Computed values

orthorhombic ordered Rb0.5Na2.5As [Immm], (010) plane strained biaxially by +0.5% by HSE06 → maximum first-shell bond length around rubidium 3.862 angstrom, perpendicular strain ε⊥ along the (010) normal -0.173 %
ilmenite-type MgNaCl3 by r²SCAN → K/G 2.10, vl 4.79 km/s, vt 2.59 km/s, average elastic wave velocity vm 2.89 km/s, T_Debye 303 K, κph,min 0.69 W/mK
tetragonal ordered Hg0.5Cd0.25Zn0.25S [I-42m] by r²SCAN → static dielectric constant 15.3
ScSb3S6 [P21/m] by r2SCAN + spin-orbit coupling → valence-band spin splitting 0.00 meV, k-linear spin-splitting coefficient of the valence band 0.00 eV Å, conduction band spin-splitting energy 0.00 meV, spin-splitting coefficient αCB 0.00 eV Å
rhombohedral Ga5InBP7 [R3m] by PET-OMAD-S (machine-learned potential) → C44 39.72 GPa, polycrystalline Poisson's ratio ν (Hill average) 0.270, calculated Vickers hardness (empirical relation) 6.650 GPa, longitudinal sound speed in the polycrystalline material 5.771 km/s, shear sound speed (polycrystalline) 3.239 km/s, Debye temperature from elastic constants 398.5 K
CuCNSe [R3m] by TASK → hole effective mass mh* harmonically averaged over directions 0.583 m_0
triclinic C17H13ClN4O [P-1] by r2SCAN+rVV10 → calculated minimum direct band gap 2.14 eV
hexagonal ordered MnTe0.5Se0.5 [P-6m2] by r²SCAN → average volume per atom 22.1 Å³/atom
tetragonal In2Sc [I41/amd] by r²SCAN → elastic stiffness C11 112 GPa, elastic stiffness C12 47.3 GPa, elastic stiffness C13 47.7 GPa, elastic stiffness C33 106 GPa, elastic stiffness C44 38.5 GPa, elastic stiffness C66 49.6 GPa
orthorhombic Pd3S [Cmcm] by r²SCAN → R at λ = 450 nm 39 %, R at λ = 550 nm 46 %, R at λ = 633 nm 58 %, R at λ = 650 nm 59 %
triclinic Ti7Ca8SiO24(010) surface [P-1] by r²SCAN → surface formation energy 1.25 J/m²
WMnFeAl [F-43m] by HSE06 → frequency of the lowest Γ-point optical mode (negative values denote imaginary frequencies) 187.2 cm^-1
triclinic VZnSiO5 [P-1] by r2SCAN+U → K/G 1.96, vl 7.24 km/s, vt 3.99 km/s, average elastic wave velocity vm 4.44 km/s, T_Debye 598 K, κph,min 1.7 W/mK
rhombohedral Bi3In4 [R-3] by r2SCAN+rVV10 → color coordinate L* 89, a* value -1, yellowness (b*) 1, chroma in the CIE L*a*b* colour space 1
trigonal Zn5HgSe2Te4 [P3m1] by LDA → average volume per atom 26.5 Å³/atom
triclinic C6H10Cl2N2 [P-1] by r2SCAN+rVV10 → calculated minimum direct band gap 3.21 eV
rhombohedral Zr3Hf3ScN8 [R-3m] by r²SCAN → ρ × λ (worst axis) 17.2 ×10⁻¹⁶ Ω m²
tetragonal MgCa3S4 [P4/mmm] by r²SCAN (remark: without LO-TO splitting) → top zone-centre optical mode 339 cm^-1
monoclinic ordered MgSnAs0.5P1.5 [C2], temp. 300 K by r2SCAN+rVV10 → lattice thermal conductivity along the a axis 16 W/mK, κ_lat (b axis) 13 W/mK, lattice thermal conductivity along [001] 14 W/mK
tetragonal Co2MnHf [P4/mmm] by r2SCAN + spin-orbit coupling → spin magnetization 1.08 T
orthorhombic SrS3 [Aea2], arsenic on the sulfur site, crystallographic site 4a located at 0, 0, 0.46 by r2SCAN+rVV10 with HSE06 band edges (remark: further charges may be stable) → (-/0) thermodynamic transition level above the valence band edge 0.91 eV, (-/0) thermodynamic transition level below the conduction band edge 1.12 eV
cubic Zn2AuTi [F-43m] by r²SCAN → 400–700 nm absorption cross section per volume of a sphere in water in the small-particle limit 14 μm²/μm³, 700–1350 nm absorption cross section per volume of a sphere in water in the small-particle limit 5.5 μm²/μm³
glassy (HfO2)0.684(Al2O3)0.316 by r2SCAN+rVV10 (remark: a learned potential made the glass; this method failed its lab check; its conductivities tend to be low) → κ at 300 K in the Allen-Feldman model 0.906 W/mK, Dth at 300 K 0.355 mm²/s
BeAl2O4 [Pnma] by Boltzmann equation in r2SCAN → proportion of κL due to wave-like phonon tunnelling at 300 K (Boltzmann equation, r2SCAN) 2.65 %, lattice thermal conductivity anisotropy ratio κ_max/κ_min at 300 K (BTE, r2SCAN) 1.70, lattice thermal conductivity along the least conductive direction at 300 K (BTE, r2SCAN) 20.23 W/mK, mode-averaged phonon linewidth normalized by frequency at 300 K with the r2SCAN meta-GGA 0.6 %, r2SCAN direction-averaged lattice thermal conductivity κL at 300 K 28.4 W/mK; vs experimental value: thermal conductivity = 23 W/(m K) (single crystal, undoped)
monoclinic IrNiO4 [P2/c] by r²SCAN → average volume per atom 9.9 Å³/atom
monoclinic GaZnCsAs2 [C2/m] by r2SCAN+rVV10 → formation energy relative to the convex hull 54 meV per atom, cohesive energy (E_coh) 2.81 eV atom⁻¹, ρ_calc 5.01 g/cc
cubic Ru12Th11C18 [I-43m] by r²SCAN → number of 2p electrons per carbon atom in filled states 3.0, C 2p-band center vs. EF (occupied states) -4.28 eV
Nb(110)/CuInSe2(101) by r2SCAN+rVV10 with HSE06 band edges (remark: this method failed a lab check: a barrier's change between two metals on one substrate) → electron Schottky barrier 0.29 eV, hole Schottky barrier 0.45 eV
tetragonal Mg4BaGe2 [P42/mnm] by r²SCAN → average Bader volume per Ba atom 28.1 Å³, average Bader volume per Mg atom 11.7 Å³, average Bader volume per Ge atom 47.4 Å³
L12 Zn3Ti by r²SCAN → bulk modulus 112 GPa
monoclinic BeAgCl3 [P21/c] by r2SCAN+rVV10 → main component Vzz of the EFG tensor at Ag 8.47 ×10²¹ V/m², Ag quadrupolar asymmetry parameter ηQ 0.95, main component Vzz of the EFG tensor at Be -0.28 ×10²¹ V/m², Be quadrupolar asymmetry parameter ηQ 0.90, magnitude of the Be quadrupole coupling constant 0.363 MHz, highest-frequency Be NQR line 0.205 MHz
trigonal Ta2Ni2Mg2O9 [P-3c1], temp. 300 K by r2SCAN+U → phonon frequency below which 50% of the heat is carried 66 cm^-1, phonon frequency below which 90% of the heat is carried 118 cm^-1